formula, symmetry, case, functional, result
tetragonal LaPrS2Cl2, P4mm, 1/1 SL, DFT-PBEsol, density 5.165 g/cm³; mean distance to the nearest neighbour 2.838 Å; lattice constant a 4.213 Å; lattice constant c 7.513 Å; mean distance from Pr to its 9 nearest neighbours 2.956 Å; mean distance from La to its 9 nearest neighbours 2.976 Å
rhombohedral YRh4Ga2Al, R-3m, -, DFT-r2SCAN, plasma frequency 4.00 eV; rms Fermi velocity 6.11 ×10⁵ m/s; resistivity times mean free path 20.9 ×10⁻¹⁶ Ω m²; lowest plasma frequency 2.63 eV; highest plasma frequency 4.53 eV; resistivity times mean free path along best axis 16.5 ×10⁻¹⁶ Ω m²